Simulation summary

Crystal & Symmetry & Theory & Remark & Result \\
\hline
Rh$_2$NiBa$_8$ & C2/m & r2SCAN+rVV10 & - & unit cell volume 995.1 Å³; number of atoms in the cell 22 \\
Ni$_3$SbI$_3$ & Pm & DFT (PBEsol) & - & unit cell volume 167.0 Å³; number of formula units Z 1 \\
CoZr$_4$Si & P4/mcc & DFT (r2SCAN) & - & unit cell volume 227.6 Å³; number of formula units Z 2 \\
AlMg$_2$AgSe$_4$ & I$\bar{4}$2m & r2SCAN+rVV10 & - & unit cell volume (Z = 2) 402.6 Å³ \\
Ni$_2$Fe$_3$ & I4/mmm & PET-OMat-S (machine-learned potential) & - & unit cell volume 113.7 Å³; number of formula units Z 2 \\
Ge$_3$SiO$_8$ & P2$_1$/c & DFT (r2SCAN) & - & unit cell volume 213.8 Å³; number of formula units Z 2; volume per atom 8.910 Å³ \\
Au$_2$AmS$_4$O$_{16}$ & C2/m & DFT (r2SCAN) & - & unit cell volume 660.6 Å³; number of atoms in the cell 46 \\
Ba3SrIr4 & Pm & DFT (PBEsol) & - & unit cell volume 231.1 Å³; number of formula units Z 1 \\
Lu3RuC & P4/mmm & DFT (r2SCAN) & - & unit cell volume (Z = 2) 189.8 Å³ \\
Cu$_2$AuNi & R3m & hybrid DFT (HSE06) & doubtful & unit cell volume (hexagonal axes, 12 atoms) 164.2 Å³ \\
SnPdSe$_3$ & C2/m & r2SCAN+rVV10 & - & unit cell volume (20 atoms) 529.2 Å³ \\
HfGe$_3$O$_8$ & P2/m & MACE-MPA-0 (machine-learned potential) & - & unit cell volume 125.1 Å³; number of atoms in the cell 12 \\